| Crystal | Space group | Method | Remark | Elastic constant C12 [GPa] |
|---|---|---|---|---|
| Co2CuAl4 | I4/mmm | r2SCAN meta-GGA | doubtful | 69.54 |